{"formula": "Ta3Nb3PdPt", "sg": "R3", "xc": "MACE-MPA-0 (machine-learned potential)", "cell volume (hexagonal axes, 24 atoms) [Å³]": 415.2}
{"formula": "cubic Sr2Si", "sg": "Fm-3m", "xc": "PET-OMat-S (machine-learned potential)", "conventional cell volume (12 atoms) [Å³]": 443.6}